First-principles data

According to rev-vdW-DF2, Sn₂Pt₃S₅Se₅ (space group P3m1) has a N(E) within ~0.4 eV of E_F of 0.147 states/eV per atom. At the DFT-HSE06 level, LiMn₃(HSeO₃)₆(SeO₃)₂ (space group R3̄) shows a computed minimum vertical gap between the valence and conduction bands of 3.27 eV. At the DFT-r2SCAN level, NaNpN2 (space group C2/m) shows an electron density-of-states effective mass of 15 mₑ, an effective DOS N_c (T = 300 K) of 1.5e+21 per cm³, a ΔE to next CB (same spin) of 0.24 eV, an effective mass of holes of 18 mₑ, a m_dh* of 18 mₑ and an effective density of states in the valence band at 300 K of 1.9e+21 per cm³. According to r²SCAN+rVV10 shifted to the HSE06 gap, CsBr₂ (space group I4/mmm) has a computed energy difference ΔE (absorption onset minus band gap) of 0.01 eV, an E_onset (direct absorption, α = 10/μm) of 2.63 eV, a direct absorption coefficient at 589 nm of 0.00 per μm and an ideal solar cell efficiency for a 0.5 μm thick absorber with direct absorption only of 10.2 %. At the r²SCAN with HSE06 band edges level, O vacancy in Sr2GaNbO6 (space group I4/m) (site 4e at 0 0 0.25) (remark: further charges may be stable) shows a (2+/0) thermodynamic transition level above the valence band edge of 3.49 eV, a (2+/0) thermodynamic transition level below the conduction band edge of 1.47 eV, a (0/−) thermodynamic transition level above the valence band edge of 4.16 eV, a (0/−) thermodynamic transition level below the conduction band edge of 0.79 eV, a (−/2−) thermodynamic transition level above the valence band edge of 4.47 eV and a (−/2−) thermodynamic transition level below the conduction band edge of 0.48 eV. At the r²SCAN+rVV10 level, BaAcPSe (space group R3m) shows a valence-band hole effective mass within the ab plane of 0.87 mₑ and a hole effective mass along c of 1.2 mₑ. At the HSE06 with spin–orbit coupling level, valence-band holes in YInS₂ (space group R3m) shows a maximum power factor per unit relaxation time (PF/τ) at 300 K of 2.8 ×10¹⁰ W/(m K² s), a maximum power factor per unit relaxation time (PF/τ) at 600 K of 7.6 ×10¹⁰ W/(m K² s) and a maximum power factor per unit relaxation time (PF/τ) at 900 K of 13 ×10¹⁰ W/(m K² s). At the DFT-r2SCAN level, ZrNbAlC (space group P63mc) shows a DOS(E_F) of 0.31 per eV per atom. According to DFT-r2SCAN, CaPt2AlSi (space group P4/nmm) has a highest zone-centre vibrational wavenumber excluding the longitudinal-optical (LO) shift of 357 1/cm, a min. optical phonon freq. of 59 1/cm and a frequency of Ca vibrating in phase with its periodic images of 169.8 1/cm. At the DFT-r2SCAN level, Zn₂Au₂O₃ (space group C2/m) shows a D_calc of 10.15 g/cm^3, a formation energy ΔE_cp relative to the most competing phases of 82 meV atom⁻¹, a cohesive energy per atom of 3.52 eV/atom and a N(E_F) of 0.07 per eV per atom. According to DFT-r2SCAN, K₂BeO₂ (space group I4/mmm) has a minimum optical phonon frequency ω_min at the Γ point (imaginary modes negative) of 81.31 1/cm, a mean phonon thermal conductivity κ_ph at a temperature of 300 K of 4.068 W/mK, a phonon thermal conductivity perpendicular to the c-axis at 300 K of 4.487 W/mK, a c-axis component of the lattice thermal conductivity tensor at 300 K of 3.231 W/mK and a κ_l,avg (300 K, no isotope scattering) of 4.093 W/mK. At the DFT-r2SCAN level, La₂ScIr₃Ge₄ (space group P4̄m2) shows an electric field gradient V_zz at La of 5.55 ×10²¹ V/m², an EFG asymmetry parameter η at the La site of 0.14, an unsigned quadrupole coupling constant (QCC) of La of 27.6 MHz, a highest-frequency La NQR line of 5.91 MHz, an electric field gradient V_zz at Sc of 2.32 ×10²¹ V/m² and an EFG asymmetry parameter η at the Sc site of 0.00. According to DFT-r2SCAN, the (101̄0) facet of CsK₂ (space group P6₃/mmc) (terminated by half a layer of K over 2 K and Cs₂K) has a WF of 2.21 eV. According to Boltzmann equation in r²SCAN, LaPS (space group Pnma) has a relative coherence contribution to the lattice thermal conductivity at 300 K (BTE, r2SCAN) of 2.84 %, a κ_L anisotropy (max/min) at 300 K from the r²SCAN phonon BTE of 2.53, a r2SCAN phonon thermal conductivity κ_ph in the direction of poorest heat conduction at 300 K of 2.93 W/mK, a mean fractional phonon linewidth at T = 300 K from r²SCAN Boltzmann transport calculations of 1.02 % and an average κ_L at 300 K (BTE, r2SCAN) of 5.13 W/mK. According to DFT-r2SCAN, KNa₂TaO₄ (space group I4̄2m) has an electron density-of-states effective mass of 0.60 mₑ, an effective DOS N_c (T = 300 K) of 1.2e+19 per cm³, an energy separation to the next conduction band of 2.15 eV, an effective mass of holes of 7.2 mₑ, a m_dh* of 16 mₑ and an effective density of states in the valence band at 300 K of 1.7e+21 per cm³. At the r²SCAN+rVV10 level, CsGaAsH (space group P3m1) shows an electric field gradient V_zz at Cs of -9.43 ×10²¹ V/m², an EFG asymmetry parameter η at the Cs site of 0.00, an unsigned quadrupole coupling constant (QCC) of Cs of 0.782 MHz, a highest-frequency Cs NQR line of 0.168 MHz, an electric field gradient V_zz at Ga of -4.12 ×10²¹ V/m² and an EFG asymmetry parameter η at the Ga site of 0.00.